Calculated properties

## Ba5Ga6H2 (P-3c1)
r²SCAN results
C11: 59.5 GPa
C12: 26.2 GPa
C13: 13.1 GPa
C33: 52.9 GPa
C44: 13.4 GPa
C14: -1.3 GPa

## CaNb2O6 (P-31m)
r²SCAN results
C11: 269 GPa
C12: 142 GPa
C13: 58.7 GPa
C33: 109 GPa
C44: 44.0 GPa
C15: 14.6 GPa